Calculated properties

We ran r²SCAN+U on U₃CaBa₄O₁₂ (C2/m) and found that its unit-cell volume (80 atoms) is 1351 Å³.
We ran r2SCAN meta-GGA on ZrGe₂SiO₈ (Cmm2) and found that its conventional cell volume (24 atoms) is 235.0 Å³.
When L12 Ni₃Co (Pm3̄m) is calculated with r2SCAN meta-GGA, the unit cell volume is 42.60 Å³ and the number of atoms in the cell is 4.
When Al₂HfB₆ (P6/mmm) is calculated with DFT (PBEsol), the volume of the unit cell is 80.19 Å³ and the number of formula units Z is 1.
When InO(NO3) (Aem2) is calculated with rev-vdW-DF2, the unit cell volume (Z = 4) is 334.3 Å³.
When GeAs2O5 (P21) is calculated with r2SCAN meta-GGA, the unit cell volume is 269.0 Å³ and the number of formula units Z is 2.
We ran r2SCAN meta-GGA on Ba2PmBiO6 (C2/m) and found that its unit cell volume is 330.6 Å³ and its number of formula units Z is 2.
We ran MACE-MPA-0+D3(BJ) (machine-learned potential) on TiSiC₂ (P3m1) and found that its unit cell volume is 45.38 Å³ and its number of atoms in the cell is 4.